* monoclinic Sr3CaIr in C2/c, no. 15: r2SCAN+rVV10 resistivity times mean free path along worst axis 43.4 ×10⁻¹⁶ Ω m²
* tetragonal ScTiRu2 in P4/mmm, no. 123: DFT (r2SCAN) resistivity times mean free path along worst axis 10.4 ×10⁻¹⁶ Ω m²
* tetragonal Ba2MgPt4Sb3 in P-4m2, no. 115: DFT (r2SCAN) resistivity times mean free path along worst axis 33.8 ×10⁻¹⁶ Ω m²
* orthorhombic Zr3FeIr2 in Cmmm, no. 65: DFT (r2SCAN) resistivity times mean free path along worst axis 13.0 ×10⁻¹⁶ Ω m², spin polarisation of current 21 %
* orthorhombic La4NiRh2 in Fdd2, no. 43: DFT (r2SCAN) resistivity times mean free path along worst axis 50.0 ×10⁻¹⁶ Ω m²
* Y2Rh2Ga in C2/c: DFT (r2SCAN) resistivity times mean free path along worst axis 49.8 ×10⁻¹⁶ Ω m²
* CaMgAl3 in I-4m2: DFT (r2SCAN) resistivity times mean free path along worst axis 46.0 ×10⁻¹⁶ Ω m²
* rhombohedral FeNi6Pt12 in R-3, no. 148: DFT (r2SCAN) resistivity times mean free path along worst axis 15.5 ×10⁻¹⁶ Ω m², spin polarisation of current 44 %